{"compound": "purple plague (AuAl2)", "space_group": "#225", "method": "PBE", "unit cell volume (12 atoms) [Å³]": 222.3, "volume per atom [Å³]": 18.52}
{"compound": "Nb2TaMo", "space_group": "C2/m", "method": "HSE06", "unit cell volume (8 atoms) [Å³]": 137.2}
{"compound": "hexagonal SnSe2", "space_group": "#194", "method": "rVV10", "unit cell volume [Å³]": 158.9, "number of atoms in the cell": 6, "volume per atom [Å³]": 26.48}
{"compound": "trigonal Cd2STe", "space_group": "#156", "method": "PBE", "unit cell volume (4 atoms) [Å³]": 124.9, "volume per atom [Å³]": 31.21}
{"compound": "hexagonal LiYSbH", "space_group": "#187", "method": "PBE", "unit cell volume [Å³]": 68.08, "number of formula units Z": 1}
{"compound": "wurtzite AlN", "space_group": "P63mc", "method": "SevenNet-l3i5+D3(BJ) (machine-learned potential)", "unit cell volume (4 atoms) [Å³]": 41.63}
{"compound": "Rh3PtIn4", "space_group": "Im-3m", "method": "r²SCAN+rVV10", "unit cell volume [Å³]": 265.9, "number of formula units Z": 2}
{"compound": "Nb6Mo4CoRu", "space_group": "I4/mmm", "method": "r²SCAN", "unit cell volume (24 atoms) [Å³]": 390.5}